{"formula": "ScLa₃I₄Br₄", "sg": "Cm, no. 8", "xc": "vdW-DF-C09", "mean density of states in a window of roughly ±0.4 eV centred on EF [states/eV per atom]": 0.690, "energy relative to the composition-weighted average of ScIBr and LaIBr in their P21/m forms [meV atom⁻¹]": 17.00}
{"formula": "ZnBa₂F₆", "sg": "P2₁/c, no. 14", "xc": "r2SCAN", "formation energy relative to the convex hull [meV atom⁻¹]": 41, "atomization energy per atom [eV atom⁻¹]": 4.83, "density ρ [g/cm^3]": 4.91}
{"formula": "ScIn(PO4)2", "sg": "I-4m2", "xc": "HSE06", "magnetic moment [μB/atom]": 0.00}
{"formula": "GaCuMn", "sg": "P6₃/mmc, no. 194", "xc": "PBEsol+DMFT at 600 K with a fixed double counting, paramagnetic", "DMFT gap in the paramagnetic phase [eV]": 0.0, "maximum root-mean-square z component of the instantaneous local moment in DMFT [μ_B]": 3.53, "largest long-time local moment (z component, paramagnetic DMFT) [μ_B]": 3.34}